Calculated properties

CaO2Sr (space group I4_1/amd, tetragonal) by SOGGA11 => cell volume V (16 atoms) 262.4 Å³
Ga3InP4 (space group P3m1, trigonal) by SevenNet-0 (machine-learned potential) => cell volume V 177.3 Å³, number of formula units Z 1
Ca2GaNbO6 (space group R3) by r²SCAN => unit-cell volume (hexagonal axes, Z = 3) 347.1 Å³
AlNi4V (space group C2/m, monoclinic) by PET-OMat-S (machine-learned potential) => unit-cell volume (12 atoms) 138.0 Å³
AlGa4InSb6 (space group Cm, monoclinic) by r2SCAN+D4 => cell volume 708.7 Å³, number of formula units Z 2, volume per atom 29.53 Å³
LaAlTa2S8 (space group Cm) by PET-OMat-S (machine-learned potential) => volume of the unit cell (24 atoms) 580.3 Å³
AuCs3K2Sb2 (space group R-3m, rhombohedral) by r²SCAN => volume of the conventional unit cell (hexagonal axes, 24 atoms) 992.9 Å³
Co4Ni4Pt (space group I4/mmm, tetragonal) by r²SCAN => cell volume V 201.7 Å³, number of atoms in the cell 18, volume per atom 11.21 Å³
HfN2Y (space group R-3m, rhombohedral) by GGA-PBEsol => conventional cell volume (hexagonal axes, 12 atoms) 151.4 Å³
AgAlCuGaSe2Te2 (space group C2, monoclinic) by PET-MAD-S 1.6 (machine-learned potential) => unit cell volume 416.7 Å³, number of atoms in the cell 16
Al2CuZn6 (space group C2/m, monoclinic) by r²SCAN => volume of the unit cell (Z = 2) 274.0 Å³, volume per atom 15.22 Å³
Ce2LaOSn (space group P4/mmm, tetragonal) by r²SCAN (remark: doubtful) => unit-cell volume (5 atoms) 124.1 Å³, volume per atom 24.83 Å³
La2S2Te (space group Immm, orthorhombic) by HSE => unit-cell volume (Z = 2) 359.7 Å³, volume per atom 35.97 Å³
CaSb2 (space group P21/m) by GGA-PBEsol => unit cell volume (6 atoms) 162.8 Å³
Ru2Al3Ga (space group C2) by r²SCAN => cell volume 165.1 Å³, number of atoms in the cell 12
KCrO3F (space group P1) by HSE06+D3 => volume of the conventional unit cell 191.0 Å³, number of atoms in the cell 12